The 237Np Mössbauer spectrum of NaTl2NpBr6 (P21/c) was studied in r2SCAN meta-GGA, where its Np IS vs. NpAl₂ equals 29 mm/s.
Within r2SCAN meta-GGA, Np-237 Moessbauer spectrometry of monoclinic Li₃NpS₆Sn₂ (C2/m, No. 12) is found to have a Np IS vs. NpAl₂ of -4 mm/s.
Within r²SCAN+rVV10, Np-237 Moessbauer spectrometry of orthorhombic Ba₂NpS₄ (Pbam, No. 55) is found to have a Np IS vs. NpAl₂ of -2 mm/s.
Within r2SCAN meta-GGA, Np-237 Moessbauer spectrometry of rock salt AsNp is found to have a Np IS vs. NpAl₂ of 17 mm/s.
The 237Np Mössbauer spectrum of AuNpI6 (C2/m) was studied in r²SCAN+rVV10, where its Np IS vs. NpAl₂ equals 3 mm/s.